Simulation summary

altaite (PbTe) was studied in r2SCAN with spin-orbit coupling, where its signed inversion gap at the r2SCAN level (positive if normal, negative if inverted) equals 0.10 eV.